## Sr2Mg3GaSn4 (P-4m2)
r²SCAN results
lightness (L*): 77
colour parameter a*: 3
b*: -9
chroma C*: 9

## Ta₂AlC MAX phase
PBE0 results
single-crystal elastic constant C33: 363 GPa
single-crystal elastic constant C44: 161 GPa
single-crystal elastic constant C66: 78.5 GPa

## CdSbP (C2, no. 5), electrons
r2SCAN+SOC results
remark: The undoped crystal's own electrons and holes change the coefficient by 10 μV/K or more up to 10¹⁸ per cm³ at 600 K and up to 10¹⁹ at 900 K, and the second set's often at heavier doping and lower temperature too. Those values hang on the gap, and on giving electrons and holes the same relaxation time. r2SCAN usually makes a gap too narrow. HSE06 gives these bands a gap of 0.69 eV
peak relaxation-time-normalized power factor at 300 K: 4.4 ×10¹⁰ W/(m K² s)
peak relaxation-time-normalized power factor at 600 K: 15 ×10¹⁰ W/(m K² s)
peak relaxation-time-normalized power factor at 900 K: 30 ×10¹⁰ W/(m K² s)

## CaCoSi2 (Cmcm)
r²SCAN results
average Bader volume per Ca atom: 13.4 Å^3
average Bader volume per Co atom: 15.2 Å^3
average Bader volume per Si atom: 18.5 Å^3

## BiTaCl₈ (Pnma, no. 62)
rev-vdW-DF2 results
net magnetic moment μ: 0.00 μB/atom

## Y₂Rh₃PdGa₄ (P4̄m2, no. 115)
r²SCAN results
average net Bader charge per Y atom: 1.82 e
average net Bader charge per Rh atom: -1.19 e
average net Bader charge per Pd atom: -0.79 e
average net Bader charge per Ga atom: 0.18 e

## RbBaScSi3O9 (P21/c)
r²SCAN results
bandgap (r2SCAN, SOC not included): 5.49 eV

## Sr₂Au₄Ge₃Sb (P4̄m2, no. 115), 121Sb Mössbauer spectrum
r²SCAN results
isomeric shift of Sb referred to InSb: -1.19 mm/s
signed quadrupole coupling constant (QCC) of Sb: 4.31 mm/s
EFG tensor eigenvalue V_zz for Sb: -9.82 ×10²¹ V/m²
antimony electric field gradient (EFG) asymmetry parameter: 0.00